{"formula": "Ni3ZnO7", "sg": "R-3", "xc": "r2SCAN+U", "constant-volume heat capacity at 50 K [J/(mol K)]": 16, "constant-volume heat capacity at 100 K [J/(mol K)]": 52, "constant-volume heat capacity at 200 K [J/(mol K)]": 130, "constant-volume heat capacity at 298 K [J/(mol K)]": 185, "constant-volume heat capacity at 600 K [J/(mol K)]": 246, "constant-volume heat capacity at 1000 K [J/(mol K)]": 264}
{"formula": "Cu13Pd3", "sg": "Amm2", "xc": "r2SCAN, quasi-harmonic to first order, at constant pressure, with the electrons' part, if any", "r2SCAN isobaric heat capacity at 300 K [J/(mol K)]": 392}
{"formula": "RuSmAsO", "sg": "P4/nmm", "xc": "r2SCAN", "E_above_hull [meV/atom]": 0.0, "Fermi-level density of states [per eV per atom]": 0.22, "band-structure Sommerfeld coefficient γ_band [mJ/(mol K²)]": 2.12, "density [g/cm³]": 8.36}
{"formula": "PtPd3La3", "sg": "Imm2", "xc": "r2SCAN", "E_above_hull [meV/atom]": 64, "cohesive energy [eV per atom]": 5.18, "Fermi-level density of states [per eV per atom]": 0.62, "band-structure Sommerfeld coefficient γ_band [mJ/(mol K²)]": 10.22, "density [g/cm³]": 9.04, "DFT+SOC formation energy [eV per atom]": -0.912}
{"formula": "Fe12O13", "sg": "P1", "xc": "r2SCAN+U", "vibrational entropy at 50 K [J/(mol K)]": 22, "vibrational entropy at 100 K [J/(mol K)]": 112, "vibrational entropy at 200 K [J/(mol K)]": 335, "vibrational entropy at 298 K [J/(mol K)]": 522, "vibrational entropy at 600 K [J/(mol K)]": 915, "vibrational entropy at 1000 K [J/(mol K)]": 1225}
{"formula": "Lu2Si2O7", "sg": "P2_1/c", "xc": "r2SCAN, quasi-harmonic to first order, at constant pressure, with the electrons' part, if any", "r2SCAN isobaric heat capacity at 300 K [J/(mol K)]": 188}
{"formula": "ZnAuCa2", "sg": "P2_1/m", "xc": "r2SCAN", "E_above_hull [meV/atom]": 21, "cohesive energy [eV per atom]": 2.83, "Fermi-level density of states [per eV per atom]": 0.67, "band-structure Sommerfeld coefficient γ_band [mJ/(mol K²)]": 6.28, "density [g/cm³]": 5.54, "DFT+SOC formation energy [eV per atom]": -0.578}
{"formula": "Al2PtCo5", "sg": "Amm2", "xc": "PBEsol+DMFT", "electronic heat capacity coefficient [mJ/(mol K²)]": 60.976}
{"formula": "Mn3Si4", "sg": "I4/mmm", "xc": "PBEsol+DMFT", "electronic heat capacity coefficient [mJ/(mol K²)]": 13.265}
{"formula": "W3V8Zr", "sg": "P3m1", "xc": "r2SCAN", "E_above_hull [meV/atom]": 39, "cohesive energy [eV per atom]": 5.60, "Fermi-level density of states [per eV per atom]": 0.53, "band-structure Sommerfeld coefficient γ_band [mJ/(mol K²)]": 15.0, "density [g/cm³]": 9.93, "DFT+SOC formation energy [eV per atom]": -0.010}
{"formula": "AlCuIrNi", "sg": "F-43m", "xc": "r2SCAN", "E_above_hull [meV/atom]": 105, "cohesive energy [eV per atom]": 5.23, "Fermi-level density of states [per eV per atom]": 0.44, "band-structure Sommerfeld coefficient γ_band [mJ/(mol K²)]": 4.16, "density [g/cm³]": 11.48, "DFT+SOC formation energy [eV per atom]": -0.405}
{"formula": "InHgSbSe", "sg": "R3m", "xc": "PET-OMAD-S (machine-learned potential)", "entropy at 298.15 K [J/(mol K)]": 189.08}
{"formula": "AuSbAs", "sg": "P2_13", "xc": "r2SCAN+rVV10, harmonic", "r²SCAN maximum phonon frequency ω_max [cm⁻¹]": 203, "r2SCAN phonon entropy Sph(298 K) [J/(mol K)]": 121.5, "r2SCAN imaginary soft-mode frequency (most negative value, 0 if none) [cm⁻¹]": 0, "square root of the one-axis MSD of antimony atoms at 0 K calculated with the r²SCAN functional [Å]": 0.0374, "r2SCAN Sb-projected mean phonon frequency ⟨ω⟩ [cm⁻¹]": 125, "average force constant of the Sb atoms from the r2SCAN meta-GGA [N/m]": 128}
{"formula": "As–Se glass (42 at.% As and 58 at.% Se)", "xc": "r2SCAN+rVV10", "remark": "a learned potential made the glass", "vibrational entropy (300 K) [k_B per atom]": 5.03, "ZPVE [meV/atom]": 26.2}
{"formula": "Sn4ZnCs3", "sg": "Pmmn", "xc": "r2SCAN", "E_above_hull [meV/atom]": 24, "cohesive energy [eV per atom]": 2.38, "Fermi-level density of states [per eV per atom]": 0.33, "band-structure Sommerfeld coefficient γ_band [mJ/(mol K²)]": 6.24, "density [g/cm³]": 4.52, "DFT+SOC formation energy [eV per atom]": -0.315}
{"formula": "TaSc2B6", "sg": "P6/mmm", "xc": "r2SCAN", "E_above_hull [meV/atom]": 0.0, "cohesive energy [eV per atom]": 6.86, "Fermi-level density of states [per eV per atom]": 0.17, "band-structure Sommerfeld coefficient γ_band [mJ/(mol K²)]": 3.60, "density [g/cm³]": 6.49, "DFT+SOC formation energy [eV per atom]": -0.955}
{"formula": "TiRuGa", "sg": "I4mm", "xc": "r2SCAN", "E_above_hull [meV/atom]": 75, "cohesive energy [eV per atom]": 5.19, "Fermi-level density of states [per eV per atom]": 0.33, "band-structure Sommerfeld coefficient γ_band [mJ/(mol K²)]": 2.37, "density [g/cm³]": 8.31}
{"formula": "SbRh3", "sg": "Pm-3m", "xc": "PBEsol+DMFT", "electronic heat capacity coefficient [mJ/(mol K²)]": 4.512}
{"formula": "NbW6Mo5", "sg": "Immm", "xc": "r2SCAN", "E_above_hull [meV/atom]": 19, "cohesive energy [eV per atom]": 6.89, "Fermi-level density of states [per eV per atom]": 0.41, "band-structure Sommerfeld coefficient γ_band [mJ/(mol K²)]": 11.5, "density [g/cm³]": 14.56, "DFT+SOC formation energy [eV per atom]": -0.016}
{"formula": "AlInMgO4", "sg": "P4_122", "xc": "r2SCAN", "vibrational entropy at 50 K [J/(mol K)]": 4.2, "vibrational entropy at 100 K [J/(mol K)]": 19.6, "vibrational entropy at 200 K [J/(mol K)]": 63.0, "vibrational entropy at 298 K [J/(mol K)]": 107.1, "vibrational entropy at 600 K [J/(mol K)]": 208.6, "vibrational entropy at 1000 K [J/(mol K)]": 292.6}
{"formula": "IrNiB", "sg": "F-43m", "xc": "r2SCAN", "E_above_hull [meV/atom]": 2, "cohesive energy [eV per atom]": 6.23, "Fermi-level density of states [per eV per atom]": 0.59, "band-structure Sommerfeld coefficient γ_band [mJ/(mol K²)]": 4.20, "density [g/cm³]": 13.38, "DFT+SOC formation energy [eV per atom]": -0.232}
{"formula": "CuNi3Cr", "sg": "C2/c", "xc": "r2SCAN", "E_above_hull [meV/atom]": 67, "cohesive energy [eV per atom]": 4.20, "Fermi-level density of states [per eV per atom]": 0.75, "band-structure Sommerfeld coefficient γ_band [mJ/(mol K²)]": 8.80, "density [g/cm³]": 8.71}
{"formula": "Cu7YO12", "sg": "Im-3", "xc": "r2SCAN", "vibrational entropy at 50 K [J/(mol K)]": 12, "vibrational entropy at 100 K [J/(mol K)]": 64, "vibrational entropy at 200 K [J/(mol K)]": 208, "vibrational entropy at 298 K [J/(mol K)]": 342, "vibrational entropy at 600 K [J/(mol K)]": 640, "vibrational entropy at 1000 K [J/(mol K)]": 882}
{"formula": "Ca3BaTe4", "sg": "P6_3/mmc", "xc": "r2SCAN+rVV10", "constant-volume heat capacity at 50 K [J/(mol K)]": 94.4, "constant-volume heat capacity at 100 K [J/(mol K)]": 157.6, "constant-volume heat capacity at 200 K [J/(mol K)]": 187.2, "constant-volume heat capacity at 298 K [J/(mol K)]": 193.6, "constant-volume heat capacity at 600 K [J/(mol K)]": 198.4, "constant-volume heat capacity at 1000 K [J/(mol K)]": 199.2}